Computed values

1. tetragonal In2GeTe4 (space group No. 121), n-type conduction: HSE06+SOC Seebeck coefficient at 900 K (doping 1e+18 per cm³) -82 μV/K, Seebeck coefficient at 900 K (doping 1e+19 per cm³) -143 μV/K, Seebeck coefficient at 900 K (doping 1e+20 per cm³) -180 μV/K, Seebeck coefficient at 900 K (doping 1e+21 per cm³) -64 μV/K
2. tetragonal ordered BaHf0.5Ti0.5O3 (space group No. 99): r²SCAN largest Pockels coefficient 11.2 pm/V, largest n3r 115 pm/V, largest n3r over the permittivity along the field 2.74 pm/V
3. hexagonal perovskite Ta4Ba5O15, geometry: r2SCAN: CAM-B3LYP theoretical least direct gap 7.66 eV
4. rhombohedral GaGdF6 (space group No. 148): HSE06 theoretical band gap 8.95 eV
5. tetragonal VTi2Sc (space group No. 123): r²SCAN permittivity at 633 nm (ε1) 6.8, permittivity at 633 nm (ε2) 20
6. MgFeAl2 (space group Cmcm), j: 0.6, double counting: fixed, bands: pbesol, kelvin: 600: PBEsol+DMFT at 600 K with J = 0.6 eV and a fixed double counting, paramagnetic paramagnet's gap by DMFT 0.0 eV, mass enhancement by DMFT 1.71, electronic heat capacity coefficient γ by DMFT, per formula unit 11.2 mJ/(mol K²), paramagnet's largest lasting local moment along one axis by DMFT 0.55 μB, largest instantaneous local moment along one axis by DMFT 1.67 μB
7. Cs4Pu3Si4O17 (space group C2/m): r²SCAN net spin moment (with spin-orbit coupling) 9.54 μB per formula unit
8. triclinic C10H6Te2 (space group No. 2): HSE06 theoretical band gap 2.61 eV
9. BaSrRu2Si2 (space group P4mm): r2SCAN+rVV10 energy above hull 2 meV/atom, cohesive energy 5.15 eV/atom, density 4.99 g/cm³
10. Li3VO4 (space group Pnma): r²SCAN mean on site force constant (Li) 73 N/m, mean on site force constant (V) 825 N/m, mean on site force constant (O) 247 N/m
11. MnCo5Ga4 (space group P4/mmm): r²SCAN rms displacement at 298 K (Mn, c) 0.060 Å, rms displacement at 298 K (Mn, perpendicular to c) 0.061 Å, rms displacement at 298 K (Co, c) 0.066 Å, rms displacement at 298 K (Co, perpendicular to c) 0.068 Å, rms displacement at 298 K (Ga, c) 0.065 Å, rms displacement at 298 K (Ga, perpendicular to c) 0.066 Å
12. rhombohedral NiCaF6 (space group No. 148): OFR2 volume 12.4 Å³/atom